First-principles data

At the PET-MAD-S 1.6 (machine-learned potential) level, Al3Ga3AsP5 (Cm) shows a formation energy per atom of -0.61 eV atom⁻¹.

According to r2SCAN+rVV10, Li₂CeF₆ (P-31m, trigonal) has a formation energy per atom of -3.66 eV atom⁻¹.

According to r²SCAN, AuGaP<sub>2</sub>S<sub>6</sub> (R3) has a formation energy per atom of -0.34 eV atom⁻¹.

According to rev-vdW-DF2, PbTeO<sub>3</sub> (I4mm) has a formation energy per atom of -1.06 eV atom⁻¹.

According to r²SCAN, YMnB4 (Pbam) has a formation energy per atom of -0.66 eV atom⁻¹.

At the GGA-PBEsol level, TiCu<sub>2</sub>Pt (Fm-3m) shows a formation energy per atom of -0.34 eV atom⁻¹.

At the r²SCAN level, LiAuF<sub>6</sub> (P6<sub>3</sub>/m) shows a formation energy per atom of -1.61 eV atom⁻¹.

At the r²SCAN level, LaB<sub>2</sub>N (Cmmm) shows a formation energy per atom of -0.98 eV atom⁻¹.

According to r²SCAN, LaFe<sub>6</sub>Co<sub>6</sub>B<sub>6</sub> (R-3m) has a formation energy per atom of -0.23 eV atom⁻¹.

According to PBEsol+D3(BJ), SrZn<sub>5</sub> (P6/mmm) has a formation energy per atom of -0.21 eV atom⁻¹.

At the r²SCAN level, Rb (Fddd) shows a formation energy per atom of 0.06 eV atom⁻¹.

At the r2SCAN+rVV10 level, Sr<sub>2</sub>CdGe<sub>3</sub>N<sub>6</sub> (I-42d) (nonmagnetic calculation) shows a formation energy per atom of -0.54 eV atom⁻¹.

At the r2SCAN+rVV10 level, LiInO<sub>2</sub> (I4<sub>1</sub>/amd) (remark: doubtful: it includes the strain energy of another functional's geometry) shows a formation energy per atom of -2.04 eV atom⁻¹.

At the r2SCAN+rVV10 level, CsAsS<sub>2</sub>O<sub>8</sub> (P1) shows a formation energy per atom of -1.54 eV atom⁻¹.

At the vdW-DF-cx level, TlInCl<sub>2</sub> (C2/m) shows a formation energy per atom of -0.99 eV atom⁻¹.

According to r2SCAN+rVV10, Ti4O5 (I4/m) has a formation energy per atom of -3.01 eV atom⁻¹.

According to r2SCAN+D3, Sr<sub>2</sub>OsH<sub>6</sub> (Fm-3m) has a formation energy per atom of -0.71 eV atom⁻¹.

At the r2SCAN+U level, Y2CoMnO6 (P21/c) shows a formation energy per atom of -2.87 eV atom⁻¹.

At the r2SCAN+rVV10 level, La(CN<sub>2</sub>)Cl (P2<sub>1</sub>/m) shows a formation energy per atom of -1.53 eV atom⁻¹.

At the r²SCAN level, Pr<sub>2</sub>ScPt<sub>2</sub> (R-3) shows a formation energy per atom of -1.04 eV atom⁻¹.

According to r2SCAN+rVV10, Tl₂PdI₄ (P4/mmm, tetragonal) has a formation energy per atom of -0.50 eV atom⁻¹.

According to HSEsol, Y<sub>2</sub>Te<sub>3</sub> (Fddd) has a formation energy per atom of -1.68 eV atom⁻¹.

At the r²SCAN level, TiOsSi (Ima2) shows a formation energy per atom of -0.84 eV atom⁻¹.

At the GGA-PBE level, CrB-type ThCo shows a formation energy per atom of -0.34 eV atom⁻¹.